We ran r²SCAN on Rb4SSe in P4/mmm and found that its unit cell volume (6 atoms) is 247.7 Å³ and its volume per atom is 41.28 Å³. We ran PET-MAD-S 1.6 (machine-learned potential) on Mg1 Pd2 Sn1 in Fm3̄m and found that its unit cell volume (Z = 4) is 268.0 Å³ and its volume per atom is 16.75 Å³.